First-principles data

- Cu3O4 (space group I41/a, No. 88): r2SCAN unit cell volume 272.7 Å³, number of formula units Z 4
- AgBaMoP3 (space group Pc, No. 7): r2SCAN unit cell volume (72 atoms) 1534 Å³, volume per atom 21.31 Å³
- iron ditelluride (space group Pa-3, No. 205): r2SCAN cell volume V 296.2 Å³, number of atoms in the cell 12
- Rb2GdScS4 (space group P-3m1): r2SCAN+rVV10 unit cell volume (Z = 1) 205.9 Å³, volume per atom 25.74 Å³
- Br48Cu8MoScTl22 (space group P-1, No. 2): r2SCAN+U+rVV10 cell volume (80 atoms) 2322 Å³
- PtIr2Cu3 (space group P-6m2): HSE03 volume of the unit cell (Z = 1) 80.60 Å³
- WC-type vanadium mononitride: PBEsol cell volume V (2 atoms) 16.68 Å³, volume per atom 8.340 Å³
- Bi4SSb2Te8 (space group C2/m, No. 12): rVV10 conventional cell volume 1032 Å³, number of formula units Z 2
- Ba2IrNiO6 (space group Fm-3m, No. 225): r2SCAN+U cell volume V 522.8 Å³, number of atoms in the cell 40
- Ag3Au3Sn2 (space group R3m, No. 160): PBEsol unit cell volume (hexagonal axes) 444.2 Å³, number of atoms in the cell 24
- AsGaIn2N2 (space group P3m1, No. 156): PET-MAD-S 1.6 (machine-learned potential) conventional cell volume 105.2 Å³, number of atoms in the cell 6
- chalcopyrite As2BeSi: PBEsol volume of the conventional unit cell 301.2 Å³, number of atoms in the cell 16, volume per atom 18.83 Å³
- Al6TiV (space group P4/mmm, No. 123): r2SCAN volume of the conventional unit cell 120.3 Å³, number of atoms in the cell 8
- calcium cyanamide (space group R-3m, No. 166): PBE conventional cell volume (hexagonal axes) 178.0 Å³, number of atoms in the cell 12
- lithium orthothiostannate (space group C2/c, No. 15): r2SCAN cell volume 691.6 Å³, number of formula units Z 4
- Cd4S3Te (space group Amm2, No. 38): Stillinger-Weber (force field) cell volume (16 atoms) 430.9 Å³
- CaLa2ORhS5 (space group P1, No. 1): SevenNet-0 (machine-learned potential) unit cell volume 213.8 Å³, number of atoms in the cell 10
- InMo2O8Tl (space group P-3m1, No. 164): r2SCAN unit cell volume 221.3 Å³, number of atoms in the cell 12
- strontium hexafluorogermanate (space group Fm-3m, No. 225): HSE06 unit-cell volume 598.3 Å³, number of formula units Z 4, volume per atom 18.70 Å³
- Ag2LiMgSc8Zn4 (space group P2/m, No. 10): PET-OMat-S (machine-learned potential) volume of the unit cell (16 atoms) 318.6 Å³
- Ag14AuMn (space group P-1, No. 2): PET-OMat-S (machine-learned potential) unit cell volume 283.2 Å³, number of formula units Z 1, volume per atom 17.70 Å³
- ZnS (space group P63mc): PET-OMAD-S (machine-learned potential) unit cell volume 615.2 Å³, number of atoms in the cell 32, volume per atom 19.22 Å³
- LaSr (space group P-3, No. 147): r2SCAN cell volume 3428 Å³, number of atoms in the cell 72
- InNaSe2 (space group I4/mcm, No. 140): PBEsol volume of the unit cell 394.5 Å³, number of atoms in the cell 16, volume per atom 24.66 Å³